First-principles data

| Formula | Symmetry | System | Functional | Remark | Result |
|---|---|---|---|---|---|
| HgMo3Te3 | P63/m | - | r²SCAN | - | net magnetization 0.04 Bohr magnetons per atom |
| C16H4N4Cl4 | P-1 | - | r²SCAN+rVV10 | - | energy above the convex hull 316 meV atom⁻¹; atomization energy per atom 5.49 eV per atom; ρ_calc 1.90 g cm⁻³ |
| CdAlPSe | R3m | on the lattice of CdAlAsSe | PBEsol | doubtful | mean electronic dielectric constant ε_∞ 8.256; orientationally averaged refractive index in the long-wavelength limit 2.873 |
| Ti3V2O9 | C2/c | - | Boltzmann equation in r²SCAN+U | without scattering by spins | κ_L,max/κ_L,min (r2SCAN+U, 300 K) 1.09; lowest directional κ_L at 300 K (r²SCAN+U) 6.36 W/m-K; κ_l,avg (300 K, phonon BTE, r2SCAN+U) 6.57 W/m-K |
| La2Au4ZnSn | P-3m1 | - | r²SCAN | - | per-atom electron population of the occupied La(5d) states 2.3; La 5d-band center vs. E_F (occupied states) -2.75 eV; per-atom electron population of the occupied La(4f) states 0.2; La 4f-band center vs. E_F (occupied states) -2.40 eV; per-atom electron population of the occupied Au(5d) states 9.6; Au 5d-band center vs. E_F (occupied states) -4.74 eV |
| InGaP2(100) [zincblende (110)] deposited on ZnSnAs2(110) | - | - | HSE06 | not checked against measurements | valence-band offset (InGaP2 minus ZnSnAs2) -0.50 eV; conduction-band offset (InGaP2 minus ZnSnAs2) 0.64 eV |
| RbMnAsO | Pmc21 | - | r²SCAN | - | effective mass of electrons 0.55 m₀ |
| C8H10F3N3O3 | P-1 | - | r²SCAN+rVV10 | - | energy spacing of the two uppermost valence bands 0.19 eV |
| BaCuBi3 | Pmn21 | - | r²SCAN+rVV10 | - | Cu NQCC (absolute value) 6.21 MHz; highest Cu NQR frequency 3.11 MHz |
| Cr2GeO6 | P42/mnm | - | r²SCAN+U, with independent particles | - | extinction coefficient k of the film at 248 nm 1.21; n_film(248 nm) 2.48 |
| AlVO4 | C2/m | v_Al defect | r²SCAN with HSE06 band edges | further charges may be stable | zero-phonon line energy E_ZPL for capture of an electron by the defect with charge +1 2.03 eV; lattice relaxation energy for electron capture by the +1 charge state 0.76 eV; ⟨ħω⟩ (e⁻ capture, initial q = +1) 67 meV; S (Huang–Rhys, lower bound) for e⁻ capture at q = +1 11.3; classical CC-diagram barrier to nonradiative electron trapping by a defect of charge +1 0.54 eV; emission peak energy for radiative electron capture in charge state +1 1.28 eV |
| CuGa5Se8 | P-42m | - | r²SCAN | - | average net Bader charge per Cu atom 0.41 e; average net Bader charge per Ga atom 1.06 e; average net Bader charge per Se atom -0.71 e |
| Mg2NF | I41/amd | -1% biaxial strain in the (110) plane | PET-OMat-S (machine-learned potential) | - | directionally averaged lattice thermal conductivity κ_L at 300 K 13.15 W/m-K; phonon thermal conductivity perpendicular to the c-axis at 300 K 14.93 W/m-K; c-axis component of the lattice thermal conductivity tensor at 300 K 9.606 W/m-K; κ_l,avg (300 K, no isotope scattering) 13.40 W/m-K |
| CoWAs2 | P63/mmc | - | SOGGA11 | without LO-TO splitting | highest Γ-point phonon frequency 251 cm⁻¹ |
| Ni3In | P63/mmc | for T = 600 K | r²SCAN | - | cubic force at classical thermal amplitudes (% of harmonic) 25; percent 4-phonon contribution to τ⁻¹ of heat-carrying phonons 13; 100 × κ_C/(κ_P + κ_C) 12 |
| NaSCN | Pnma | mobile electrons | r²SCAN + spin-orbit coupling | - | S at carrier concentration 1e+18 cm⁻³ and T = 900 K -795 μV K⁻¹; S at carrier concentration 1e+19 cm⁻³ and T = 900 K -597 μV K⁻¹; S at carrier concentration 1e+20 cm⁻³ and T = 900 K -399 μV K⁻¹; S at carrier concentration 1e+21 cm⁻³ and T = 900 K -206 μV K⁻¹ |
| NaLa2BiO6 | P21/c | - | r²SCAN | - | V/N 14.7 Å^3/atom |
| NiCu | P-6m2 | in the unit cell of PdCu | PBEsol | - | c-axis unscreened plasma energy 4.043 eV; bulk resistivity × MFP, directional mean 8.592 10⁻¹⁶ Ω m²; resistivity–mean free path product in the basal plane 7.425 10⁻¹⁶ Ω m²; out-of-plane (c-axis) ρλ product 12.53 10⁻¹⁶ Ω m² |
| YScSi2 | Amm2 | in the unit cell of YScGe2 | r²SCAN+SOC | - | computed energy gap 0.00 eV |
| YCuF5 | C2/c | - | r²SCAN | - | net magnetization 0.00 Bohr magnetons per atom |
| Li2Pt(IO3)6 | P3 | H_i defect, in equilibrium with the competing phases the host would decompose into | r²SCAN with HSE06 band edges | further charges may be stable | defect formation energy ΔH_D,q (q = +1, E_F = E_V) -1.00 eV; defect formation energy ΔH_D,q (q = 0, E_F = E_V) 1.31 eV; defect formation energy ΔH_D,q (q = -1, E_F = E_V) 4.00 eV |
| BaAl4O7 | Pnma | - | r²SCAN | - | Fröhlich coupling constant α for electrons 3.84; electron polaron binding energy 156 meV; polaron effective mass m*_p (electron) 1.0 m₀; α_h 19.5; average ħω_LO 38 meV |
| Pd5PbSb | P4/mmm | - | r²SCAN | - | Pd 4d projected DOS at the Fermi level (states/eV per Pd atom) 0.27; Pb 6s projected DOS at the Fermi level (states/eV per Pb atom) 0.043; Pb 6p projected DOS at the Fermi level (states/eV per Pb atom) 0.58; Sb 5s projected DOS at the Fermi level (states/eV per Sb atom) 0.10; Sb 5p projected DOS at the Fermi level (states/eV per Sb atom) 0.32 |
| K2PbCrCl6 | P-1 | - | HSE06 | - | computed energy gap 2.78 eV |